Simulation summary

PET-MAD-S 1.6 (machine-learned potential) predicts that Na2InGaS4 (space group I-42m) has a volume of the conventional unit cell of 396.4 Å³, a number of formula units Z of 2 and a volume per atom of 24.78 Å³.
TPSS gives RbAuS2 (space group Pmmm) a volume of the unit cell (4 atoms) of 118.0 Å³ and a volume per atom of 29.49 Å³.
r2SCAN gives rhombohedral IrLi (space group R3m, no. 160) a unit cell volume (hexagonal axes) of 159.0 Å³, a number of atoms in the cell of 12 and a volume per atom of 13.25 Å³.
r2SCAN predicts that Heusler AlNbCo$_2$ has a unit cell volume (Z = 4) of 208.8 Å³ and a volume per atom of 13.05 Å³.
r2SCAN predicts that monoclinic Mg$_8$ScY$_2$ (space group C2/m, no. 12) has a unit cell volume (22 atoms) of 538.8 Å³.
PBE predicts that rhombohedral Sn$_4$S$_5$Se$_3$ (space group R3m, no. 160) has a cell volume (hexagonal axes) of 930.8 Å³, a number of formula units Z of 3 and a volume per atom of 25.86 Å³.
HSE06 gives kesterite-type CZTS a unit cell volume (Z = 2) of 322.4 Å³.
PBEsol+D3 gives tetragonal AgPS$_2$ (space group P4mm, no. 99) a volume of the unit cell of 70.12 Å³ and a number of atoms in the cell of 4.